We ran r²SCAN on Na₂MgHf₂S₆ (#12) and found that its C11 is 126 GPa, its C12 is 31.6 GPa, its C13 is 20.1 GPa, its C22 is 111 GPa, its C23 is 16.1 GPa and its C33 is 58.8 GPa. When OsSi₂ (osmium disilicide) (#64) is calculated with r²SCAN, the average QTAIM charge of Os is -1.51 e and the average QTAIM charge of Si is 0.76 e.